DFT results

r²SCAN run on ordered Sc0.6Ga0.4N(010) in Immm, No. 71, 4.4 Å film finished: surface ionisation energy = 4.18 eV
r²SCAN run on Ni8Sc3Ge in R3m, No. 160 finished: EFG tensor eigenvalue V_zz for Ge = -0.06 ×10²¹ V/m², germanium electric field gradient (EFG) asymmetry parameter = 0.00, Ge NQCC (absolute value) = 0.287 MHz, highest nuclear quadrupole resonance frequency of germanium = 0.048 MHz
r²SCAN run on Zn8TeSe4S3 in P3m1, No. 156 finished: ρ = 4.96 g/cm^3, energy relative to competing phases = 36 meV/atom, crystal binding energy relative to isolated atoms = 2.89 eV/atom
r2SCAN+rVV10 run on Pd3Ta4Te16 in C2/m, No. 12 finished: exfoliation energy per unit area = 23.4 meV/Å², exfoliation energy = 96 meV/atom, density of states D(E_F) of the free-standing layer = 0.46 per eV per atom, single-layer work function Φ = 4.80 eV, layer height h from lowest to highest nucleus = 4.24 angstrom